Simulation summary

LuNi4Al in Cmmm
functional: r²SCAN
shear elastic modulus: 78.3 GPa
Young's modulus: 202 GPa

RbGaSbH in P3m1, temperature: 300, bands: hse06, carriers: electrons, doping: 19
functional: AMSET (r2SCAN's bands fitted to HSE06's, with spin-orbit coupling)
S (AMSET, ne = 10¹⁹ cm⁻³, T = 300 K): -92 μV K⁻¹
peak n-type thermoelectric power factor S²σ at room temperature from AMSET: 7.9 μW/(cm K²)
maximum figure of merit zT under electron doping at room temperature using an assumed lattice thermal conductivity: 0.20

Sb2SeTe2, sheet, two layers, turned 180°, Te over Sb
functional: PBE+D3(BJ)
interlayer binding energy Eb of the two sheets: 0.412 J/m^2

yttrium monoaluminate (YAlO3), (11-20) thin film, ≈11-Å-thick layer
functional: GGA-PBE
a-axis length: 5.239 Å
cell length b: 7.456 Å
⟨dNN⟩: 1.951 Å
thickness excluding van der Waals radii: 9.883 Å